Simulation summary

Formula; Space group; Method; Remark; Result
cotunnite-type PbBr₂; -; revPBE; -; "cell volume V 624.6 Å³; number of formula units Z 4"
AgTeO; P1; r2SCAN-L; -; "conventional cell volume 123.0 Å³; number of formula units Z 2; volume per atom 20.51 Å³"
PtFe₂; Cmmm; HISS; doubtful: it relaxed to a cell whose proportions differ from the given one's by over 8%; "cell volume (Z = 4) 172.8 Å³; volume per atom 14.40 Å³"
AgKRbP; P2₁/m; r2SCAN+rVV10; -; "unit cell volume (Z = 2) 231.1 Å³; volume per atom 28.89 Å³"
Mo₃₅TaN₁₉; Cm; r2SCAN; -; "cell volume 1306 Å³; number of formula units Z 2"
NbTaAl₂Sr₄O₁₂; I4/mmm; PBEsol; -; "unit cell volume 479.2 Å³; number of formula units Z 2"
VZr₂CN₂; Cm; PBEsol; -; "conventional cell volume 134.8 Å³; number of formula units Z 2"
cubic Ag₂O; Pn3̄m; r2SCAN; -; "unit-cell volume 107.6 Å³; number of atoms in the cell 6"
Pb₂Ag₂Sr; P4/nmm; PET-MAD-S 1.6 (machine-learned potential); -; "unit cell volume 277.1 Å³; number of atoms in the cell 10"
SmCoSi; P4/nmm; r2SCAN; -; unit cell volume (Z = 2) 110.2 Å³
Ta2Mo5; I4/mmm; HISS; -; "volume of the unit cell 224.2 Å³; number of formula units Z 2"
InLaGe₂; P4/mmm; r2SCAN; -; "unit cell volume 94.12 Å³; number of atoms in the cell 4"
Co₂PO₄F; C2/m; r2SCAN+U; -; volume of the conventional unit cell (32 atoms) 404.8 Å³
AlGaIn₂Sb₄; P4̄m2; LDA; -; "conventional cell volume 245.2 Å³; number of atoms in the cell 8"
Pt₂Ti₂GeSi; P4̄m2; PET-OMat-S (machine-learned potential); -; "unit cell volume 104.9 Å³; number of formula units Z 1"
SnTi₂Hf; Cmcm; r2SCAN; -; cell volume V (16 atoms) 316.0 Å³